| Formula | Symmetry | System | Method | Result |
|---|---|---|---|---|
| ZnS | P3m1, trigonal | -0.5% biaxial strain in the (10-10) plane | PET-OMAD-S+D3(BJ) (machine-learned potential) | lowest zone-center optical phonon frequency (negative if imaginary) 32.47 cm-1 |
| Sr3Rh2Ga2 | Pbcm | - | r²SCAN | E_form -0.55 eV atom⁻¹ |